tetragonal TlGaSi2O6 (I41/a) by DFT-r2SCAN → magnetic moment 0.00 μB/formula unit
orthorhombic Mn5CoIn6 (Immm) by BEEF-vdW (remark: another spin order may be lower) → magnetic moment 14.85 μB/formula unit
O3-NaScO2 (R-3m) by PBE0 → magnetic moment per formula unit 0.00 μB
monoclinic NaCr3O8 (C2/m) by r2SCAN+U → magnetic moment 0.00 μB/formula unit
monoclinic MgMoF5 (C2/c) by r2SCAN+U → net moment per formula unit 0.00 μB
Zr2TlC (P63/mmc) by DFT-r2SCAN → net moment 0.00 μB/formula unit
orthorhombic VSbF8 (Imm2) by r2SCAN+rVV10 (remark: the magnetic order is undecided) → magnetic moment 2.0 μB/formula unit
Ag4Ir3Re(SO4)8 (P-1) by DFT-r2SCAN (remark: the magnetic order is undecided) → total magnetic moment per formula unit 2.00 μB
orthorhombic YIn(CN2)2 (Pbcn) by DFT-r2SCAN → magnetic moment 0.00 μB/formula unit
triclinic Li3Y7Ge2S8 (P1) by HSEsol → net magnetic moment 0.00 μB per formula unit
trigonal TiHg2 (P-3m1) by optB86b-vdW → net magnetic moment 0.00 μB per formula unit
cubic CsRbMnI6 (F-43m) by AM05+U (remark: another spin order may be lower) → total spin moment per formula unit 3.59 μB
triclinic Ba5Sr2O5(O2)2 (P-1) by DFT-r2SCAN → total magnetic moment 0.00 μB per formula unit
CsLiBe2O3 (Cm) by r2SCAN+rVV10 → total spin moment 0.00 μB/formula unit
trigonal Hf4Ta3Sn2C6 (P-3m1) by DFT-r2SCAN → total magnetic moment 0.00 μB per formula unit
triclinic Lu(IO3)(OH)2 (P1) by r2SCAN+rVV10 → total spin moment per formula unit 0.00 μB
monoclinic Bi2ScS4Br (C2/m) by r2SCAN+rVV10 → net magnetic moment 0.00 μB/formula unit
Hf2CoCuGe2 (Pmc21) by DFT-r2SCAN → magnetic moment per formula unit 0.00 μB
tetragonal Tl2MoBr5I (I4mm) by DFT-PBEsol (remark: another spin order may be lower) → total magnetic moment per formula unit 2.00 μB
rhombohedral Fe2OTe (R-3m) by MS2 (remark: not the ground state) → total magnetic moment 6.20 μB per formula unit
tetragonal In2ZrBr6 (P4/mnc) by r2SCAN+rVV10 → magnetic moment per formula unit 0.00 μB
RbIrS2 (R-3m) by DFT-r2SCAN → total magnetic moment 0.00 μB/formula unit
cubic MnCr2O4 (Fd-3m) by DFT-r2SCAN → net moment 2.00 μB/formula unit
hexagonal MoBe4C3 (P63/mmc) by DFT-r2SCAN → net moment 0.00 μB/formula unit